First-principles data

Task: estimate the r2SCAN meta-GGA result for Ra2CdRuO6 in Fm-3m.
Answer: states at Fermi level with spin-orbit coupling 0.50 per eV per atom

Q: What does DFT (PBEsol) give for MgScZr in I4mm?
A: The bulk modulus is 61 GPa.

Task: estimate the r2SCAN+rVV10 with HSE06 band edges result for a Mg_{Cd} center in MgCd3S4 in P-43m (Δμ at the growth limit of lowest defect ΔHf).
Answer: formation energy with Fermi level at valence band top (charge +2) 0.67 eV and formation energy with Fermi level at valence band top (charge 0) 0.07 eV

Q: What does HSE06 hybrid DFT give for a H_{i} center in non-crystalline O0.4545Hf0.1818Si0.1818N0.1818 (site-averaged) (remark: this method missed its lab check in oxides; a learned potential made the glass; only 2 of 6 sites gave a value)?
A: The vertical level above valence band (charge 0 to +1) is 2.42 eV and the vertical level below conduction band (charge 0 to +1) is 2.05 eV.

Q: What does r2SCAN meta-GGA give for EuHg3 in P6_3/mmc?
A: The formation energy is -0.5 eV per atom.

Q: What does r2SCAN with HSE06 band edges give for a Nb2Se3/Si(111) Schottky junction (remark: this method failed its lab check)?
A: The electron barrier is 0.69 eV and the hole barrier is 0.43 eV.

Q: What does r2SCAN meta-GGA give for Ag2MoI4O14 in C2/c?
A: The energy above hull is 0.0 meV/atom, the cohesive energy is 3.30 eV/atom, the density is 5.59 g/cm³ and the formation energy with spin-orbit coupling is -0.613 eV/atom.

Q: What does HSE06 hybrid DFT give for the Ba 3d5/2 core level of NiAs-type BaO in P63/mmc?
A: The binding energy from the valence band top is 773.56 eV.